We ran rVV10 on a 2D slab of NiI3 in R-3, no. 148 (1 layer) and found that its cleaving energy is 0.35 J m⁻². When a sheet of CaFAt in P4/nmm (3 layers) is calculated with r2SCAN+D3(BJ), the cleaving energy is 0.26 J m⁻². When a 2D slab of Sn2PtS4Se2 in Cm, no. 8 (2 layers) is calculated with r2SCAN+D3(BJ), the cleaving energy is 0.34 J m⁻². When a sheet of Ta2W3S10 in Cm (2 layers) is calculated with rVV10, the cleaving energy is 0.51 J m⁻². When a 2D slab of HfSn2S2Se4 in C2/m, no. 12 (1 layer) is calculated with r2SCAN+D3(BJ), the cleaving energy is 0.29 J m⁻². We ran rVV10 on a 2D slab of CdBr2 in R-3m, no. 166 (3 layers) and found that its cleaving energy is 0.27 J m⁻². We ran r2SCAN+D3(BJ)-ATM on a 2D slab of Mo2S3Se in Pmc2_1, no. 26 (4 layers) and found that its cleaving energy is 0.35 J m⁻². When a sheet of NpSeO5 in P21/m (2 layers) is calculated with MACE-MPA-0+D3(BJ) (machine-learned potential), the cleaving energy is 0.50 J m⁻². When a 2D slab of SnAs in R3m, no. 160 (1 layer) is calculated with LDA, the cleaving energy is 0.29 J m⁻². When a 2D slab of TiSnPtS6 in R3, no. 146 (2 layers) is calculated with HSE06+D3, the cleaving energy is 0.26 J m⁻². We ran rVV10 on a sheet of GeSbTe in Pnna (2 layers) and found that its cleaving energy is 0.42 J m⁻². When a 2D slab of Mg2NiBr6 in C2/m, no. 12 (1 layer) is calculated with r2SCAN+rVV10, the cleaving energy is 0.20 J m⁻². When a sheet of CoSe2 in P-3m1 (3 layers) is calculated with rVV10, the cleaving energy is 0.79 J m⁻². We ran r2SCAN+rVV10 on a 2D slab of NbO2I in Pnma, no. 62 (2 layers) and found that its cleaving energy is 0.25 J m⁻². When a 2D slab of Hf2ZrTiSe8 in P2/m, no. 10 (1 layer) is calculated with rVV10, the cleaving energy is 0.40 J m⁻². When a sheet of BiIn2SbTe6 in Pm (1 layer) is calculated with rVV10, the cleaving energy is 0.43 J m⁻². When a 2D slab of HfTaSe2Te2 in Cm, no. 8 (2 layers) is calculated with rVV10, the cleaving energy is 0.47 J m⁻². We ran rVV10 on a 2D slab of As2Se3 in P-3m1, no. 164 (2 layers) and found that its cleaving energy is 0.40 J m⁻². When a 2D slab of PbFAt in P4/nmm, no. 129 (1 layer) is calculated with rev-vdW-DF2, the cleaving energy is 0.24 J m⁻². We ran rVV10 on a 2D slab of Sc2O2ClBr in Pmm2, no. 25 (3 layers) and found that its cleaving energy is 0.27 J m⁻². When a 2D slab of Cd2SnBr6 in C2/m, no. 12 (1 layer) is calculated with rVV10, the cleaving energy is 0.24 J m⁻². When a 2D slab of CrGaSe3 in Cmc2_1, no. 36 (2 layers) is calculated with rVV10, the cleaving energy is 0.39 J m⁻². We ran rVV10 on a 2D slab of Sb2S3 in P2_1/m, no. 11 (2 layers) and found that its cleaving energy is 0.44 J m⁻². When a 2D slab of InGa5TeSe5 in Cm, no. 8 (2 layers) is calculated with HSE06+D3, the cleaving energy is 0.19 J m⁻². We ran HSE06+D3 on a 2D slab of Hf3Ti2Se10 in C2/m, no. 12 (2 layers) and found that its cleaving energy is 0.27 J m⁻². We ran r2SCAN+D3(BJ) on a 2D slab of USb2O6 in C2/m, no. 12 (1 layer) and found that its cleaving energy is 0.57 J m⁻². We ran rev-vdW-DF2 on a 2D slab of W3MoS8 in Pm, no. 6 (2 layers) and found that its cleaving energy is 0.39 J m⁻². We ran r2SCAN+D3(BJ) on a 2D slab of V2Se in P4/nmm, no. 129 (3 layers) and found that its cleaving energy is 0.76 J m⁻². We ran rev-vdW-DF2 on a 2D slab of VOCl in Pmmn, no. 59 (1 layer) and found that its cleaving energy is 0.22 J m⁻². We ran PET-MAD-S 1.6+D3(BJ) (machine-learned potential) on a sheet of WMoS3Se in Pmc21 (1 layer) and found that its cleaving energy is 0.48 J m⁻². When a sheet of Bi2Sb2STe5 in Cm (2 layers) is calculated with SevenNet-l3i5+D3(BJ) (machine-learned potential), the cleaving energy is 0.42 J m⁻². When a 2D slab of Bi2SSe2 in R3m, no. 160 (3 layers) is calculated with HSE06+D3, the cleaving energy is 0.24 J m⁻².